Computed values

We ran r²SCAN on Fe5Ni7 (space group C2/m) and found that its unit cell volume is 266.4 Å³, its number of atoms in the cell is 24 and its volume per atom is 11.10 Å³. When antifluorite Mg2Ge (space group Fm-3m) is calculated with DFT-LDA, the unit cell volume is 250.7 Å³ and the number of formula units Z is 4.